Within r2SCAN meta-GGA, In2Na2SiS6 [Cc, no. 9] is found to have a zz component of the Si electric-field-gradient tensor in its principal axis system of 0.73 ×10²¹ V/m² and a η of the EFG at Si of 0.53.